- Cu15Zn8InSi8Te16S16 (space group P1): r2SCANh ΔE_f -0.44 eV atom⁻¹
- orthorhombic MnFe3 (space group Pmma, no. 51): HSE06 (remark: doubtful: it includes the strain energy of another functional's geometry) ΔE_f 0.44 eV atom⁻¹
- ScSiSe3 (space group R-3): r2SCAN+rVV10 ΔE_f -1.22 eV atom⁻¹
- rhombohedral RhCo2Al4 (space group R-3m, no. 166): HSE06 ΔE_f -0.54 eV atom⁻¹
- monoclinic CoF3 (space group C2/m, no. 12): HSE06 ΔE_f -2.25 eV atom⁻¹ [experiment: CoF3 (R-3c): formation enthalpy = -185 kcal/mol (298 K)]
- Sc2Hf2Co3 (space group R-3m): r2SCAN ΔE_f -0.19 eV atom⁻¹
- orthorhombic V12RuSi3 (space group Pmmm, no. 47): r2SCAN ΔE_f -0.46 eV atom⁻¹
- CdGa2SiN4 (space group Pmn21): r2SCAN+rVV10 ΔE_f -0.73 eV atom⁻¹
- orthorhombic LaAg3Al2 (space group Cmmm, no. 65): SOGGA ΔE_f -0.36 eV atom⁻¹
- orthorhombic Li6CaBiSb2 (space group Immm, no. 71), spin-restricted: r2SCAN ΔE_f -0.71 eV atom⁻¹
- V5W3Pd4 (space group I4mm), I4mm order with 50% unlike pairs: PBEsol ΔE_f -0.05 eV atom⁻¹
- rhombohedral Cs4MgAs2 (space group R-3m, no. 166): HSE06 ΔE_f -0.46 eV atom⁻¹
- rhombohedral Ba2GeAl (space group R3m, no. 160): TM ΔE_f -0.39 eV atom⁻¹
- Cs3Ca2Br4Cl3 (space group Immm): r2SCAN+rVV10 ΔE_f -2.40 eV atom⁻¹
- Sc3C (space group R-3c): PBEsol ΔE_f -0.29 eV atom⁻¹
- rhombohedral KIO3 (space group R3m): BLYP ΔE_f -0.88 eV atom⁻¹ [experiment: KIO3 (P1): formation enthalpy = -121.69 kcal/mol (298 K)]
- CaCu4O3 (space group P-1): r2SCAN ΔE_f -1.08 eV atom⁻¹
- Cd2Si2P3Sb (space group C2): AM05 (remark: doubtful: it includes the strain energy of another functional's geometry) ΔE_f -0.11 eV atom⁻¹
- ScTcN2 (space group Pnma): r2SCAN ΔE_f -1.14 eV atom⁻¹
- Cs23Ba3GdNi4F48 (space group P1): r2SCAN+U ΔE_f -2.86 eV atom⁻¹
- triclinic C11H17NO3S (space group P-1, no. 2): r2SCAN+rVV10 ΔE_f -0.26 eV atom⁻¹
- delafossite CuGaO2 (space group R-3m): r2SCANh ΔE_f -1.54 eV atom⁻¹
- AgGa(S1−xSex)2 (x = 0.104) (space group I-42d, no. 122), random alloy: r2SCAN ΔE_f -0.62 eV atom⁻¹
- AgTl4AlSe8 (space group P-42m): HSE06 ΔE_f -0.37 eV atom⁻¹